First-principles data

Within DFT-r2SCAN, V4WAl (Cmmm) is found to have a principal EFG component V_zz at the W site of -15.4 ×10²¹ V/m², a W-site field-gradient asymmetry parameter of 0.42, a principal EFG component V_zz at the Al site of -0.32 ×10²¹ V/m², an Al-site field-gradient asymmetry parameter of 0.81, an absolute value of the nuclear quadrupole coupling constant of aluminum of 1.13 MHz and a position of the highest-frequency peak in the aluminum NQR spectrum of 0.307 MHz.
Within r2SCAN+rVV10, P-62m Pt2Ge(10-11) on Fm-3m CoSi2(111) is found to have a separation work of 3.10 J/m², a smallest cross-interface atomic separation of 2.33 Å and a contact potential difference (CPD) of -0.145 eV.
MgFeF4 (No. 2) was studied in r2SCAN+U, where its energy separation to the next valence band of the same spin equals 1.96 eV and its energy separation between the spin-up and spin-down valence-band maxima equals 0.35 eV.
Within DFT-r2SCAN, Ti3WN6 (No. 12) is found to have a formation energy per atom of -1.26 eV/atom.
Within r2SCAN with HSE06 band edges, Al at the Mg position in rutile MgF2 (growth conditions most conducive to defect formation) (remark: further charges may be stable) is found to have a formation energy with the Fermi level at midgap of -1.43 eV.
Within DFT-r2SCAN, Ba5SrO2Se4 (C2/m) is found to have an electron band mass of 0.53 m_e.
Within r2SCAN+U, Li5Cr2V5O12 (P1) is found to have a distance to the convex hull of 15 meV atom⁻¹ and a crystallographic density D_x of 4.55 g/cm3.
Sb-121 Mossbauer data on La4GeSbTe2 (No. 10) was studied in r2SCAN+rVV10, where its Sb IS vs. InSb equals 1.16 mm/s, its Sb quadrupole coupling constant equals -0.91 mm/s, its principal EFG component V_zz at the Sb site equals 2.07 ×10²¹ V/m² and its Sb-site field-gradient asymmetry parameter equals 0.61.
Rb2TlAsF6 (R3) was studied in DFT-r2SCAN, where its mean net atomic charge of Rb from Bader analysis equals 0.91 e, its mean net atomic charge of Tl from Bader analysis equals 0.83 e, its mean net atomic charge of As from Bader analysis equals 2.05 e and its mean net atomic charge of F from Bader analysis equals -0.78 e.
Within DFT-r2SCAN, LaBeB3O7 (No. 7) is found to have a formation energy per atom of -3.00 eV/atom.
Within DFT-HSE06, CrPO4 (Pnma) is found to have a calculated smallest valence-to-conduction band separation at the same k-point of 4.06 eV.
Within DFT-r2SCAN, SmAg2Si2 (No. 139) is found to have a T_c (μ* = 0.10, no 4f moments) of 0.00 K and a T_c (μ* = 0.16, no 4f moments) of 0.00 K.